[r2SCAN + spin-orbit coupling] CoPd3 [Pmm2]: spin magnetisation = 0.62 T [observed: CoPd3 (phase not stated): saturation moment per atom 0.84 μB]
[r2SCAN + spin-orbit coupling] PdMo₄V₅ [No. 123]: spin magnetisation = 0.13 T
[r2SCAN + spin-orbit coupling] Co₅NbTi₄ [No. 123]: spin magnetisation = 0.47 T
[r2SCAN + spin-orbit coupling] VRb₃F₆ [No. 12]: spin magnetisation = 0.13 T
[r2SCAN + spin-orbit coupling] W2MoMnB4 [Pmm2]: spin magnetisation = 0.39 T